* single-layer α-In₂Se₃ (octahedral In down) in contact with TiSe₂: r²SCAN+rVV10 ideal work of separation (unrelaxed) 0.245 J m-2, monolayer–substrate separation 3.37 Å, WF of the contact 5.53 eV, vacuum level shift on adding the 2D layer -1.38 eV
* monolayer GaTe on Mo(110): r²SCAN+rVV10 ideal work of separation (unrelaxed) 1.359 J m-2, monolayer–substrate separation 2.55 Å, WF of the contact 4.621 eV, vacuum level shift on adding the 2D layer -0.412 eV
* single-layer GaSe in contact with ZrN(100): r²SCAN+rVV10 (remark: the sheet didn't stay whole) ideal work of separation (unrelaxed) 1.222 J m-2, monolayer–substrate separation 2.894 Å, WF of the contact 2.200 eV, vacuum level shift on adding the 2D layer 1.662 eV
* single-layer α-In₂Se₃ (tetrahedral In down) in contact with Cu(100): r²SCAN+rVV10 ideal work of separation (unrelaxed) 0.775 J m-2, monolayer–substrate separation 2.348 Å, WF of the contact 4.667 eV, vacuum level shift on adding the 2D layer 0.921 eV
* single-layer InSe in contact with Au(111): r²SCAN+rVV10 ideal work of separation (unrelaxed) 0.536 J m-2, monolayer–substrate separation 2.80 Å, WF of the contact 5.20 eV, vacuum level shift on adding the 2D layer -0.658 eV
* single-layer Bi₂Te₃ in contact with Mo(111): r²SCAN+rVV10 (remark: the sheet didn't stay whole) ideal work of separation (unrelaxed) 2.84 J m-2, monolayer–substrate separation 1.20 Å, WF of the contact 4.06 eV, vacuum level shift on adding the 2D layer 0.395 eV
* single-layer BiOI in contact with 1T-TaS₂: r²SCAN+rVV10 ideal work of separation (unrelaxed) 0.251 J m-2, monolayer–substrate separation 3.411 Å, WF of the contact 5.195 eV
* single-layer GaSe in contact with CoSi₂(110): r²SCAN+rVV10 ideal work of separation (unrelaxed) 0.388 J m-2, monolayer–substrate separation 2.954 Å, WF of the contact 5.024 eV, vacuum level shift on adding the 2D layer -0.688 eV
* monolayer MoS2 on Mo(110): r²SCAN+rVV10 ideal work of separation (unrelaxed) 1.87 J m-2, monolayer–substrate separation 2.35 Å, WF of the contact 4.70 eV, vacuum level shift on adding the 2D layer 0.171 eV
* single-layer WSi₂N₄ in contact with Ti(0001): r²SCAN+rVV10 ideal work of separation (unrelaxed) 1.316 J m-2, monolayer–substrate separation 2.243 Å, WF of the contact 4.676 eV, vacuum level shift on adding the 2D layer -1.055 eV
* monolayer WSSe (S side down) on Al(100): r²SCAN+rVV10 ideal work of separation (unrelaxed) 0.389 J m-2, monolayer–substrate separation 3.13 Å, WF of the contact 4.40 eV, vacuum level shift on adding the 2D layer -0.552 eV
* single-layer α-In₂Se₃ (octahedral In down) in contact with Td-MoTe₂: r²SCAN+rVV10 ideal work of separation (unrelaxed) 0.276 J m-2, monolayer–substrate separation 3.276 Å, WF of the contact 4.715 eV, vacuum level shift on adding the 2D layer -0.797 eV